{"compound": "rhombohedral Ca2IrO6Pb", "space_group": "R3", "method": "r2SCAN", "cell volume (hexagonal axes) [Å³]": 405.3, "number of atoms in the cell": 30}
{"compound": "FeSi-type SbZr", "method": "r2SCAN", "cell volume [Å³]": 182.6, "number of atoms in the cell": 8, "volume per atom [Å³]": 22.83}
{"compound": "monoclinic GaNbO4 (gallium orthoniobate)", "space_group": "C2/m", "method": "r2SCAN", "cell volume [Å³]": 299.8, "number of formula units Z": 4}
{"compound": "NaPaNp2O8", "space_group": "C2", "method": "r2SCAN", "cell volume [Å³]": 309.1, "number of atoms in the cell": 24}
{"compound": "hexagonal RuSiY", "space_group": "P-6m2", "method": "PET-OMAD-S (machine-learned potential)", "cell volume [Å³]": 56.30, "number of atoms in the cell": 3}
{"compound": "cotunnite-type barium dihydride", "method": "vdW-DF-C09", "cell volume [Å³]": 214.3, "number of atoms in the cell": 12}
{"compound": "HfTi2N3", "space_group": "P-3m1", "method": "PET-OMAD-S (machine-learned potential)", "cell volume (Z = 1) [Å³]": 60.15}
{"compound": "rhombohedral BrHTeZr", "space_group": "R3m", "method": "HSE06+D3", "cell volume (hexagonal axes) [Å³]": 254.2, "number of formula units Z": 3, "volume per atom [Å³]": 21.19}